DFT results

| Compound | Space group | System | Theory | Result |
|---|---|---|---|---|
| tetragonal Pd9CuSn2 | P4/mmm, no. 123 | - | r2SCAN | real part of the dielectric function at 633 nm -11; imaginary part of the relative permittivity at 633 nm 24 |
| ZrPtGe | Pnma | electrons | HSE06 with spin–orbit coupling | maximum S²σ/τ at 300 K 2.9 ×10¹⁰ W/(m K² s); maximum S²σ/τ at 600 K 9.2 ×10¹⁰ W/(m K² s); maximum S²σ/τ at 900 K 18 ×10¹⁰ W/(m K² s) |
| MAB phase manganese aluminum boride | - | - | r2SCAN | first moment of the normalized manganese partial phonon density of states 244 cm-1; first moment of the normalized aluminum partial phonon density of states 302 cm-1; first moment of the normalized boron partial phonon density of states 593 cm-1 |
| triclinic La2Y3Mg | P-1, no. 2 | - | r2SCAN | average Bader volume of La 37.8 Å^3; average Bader volume of Y 30.0 Å^3; average Bader volume of Mg 32.4 Å^3 |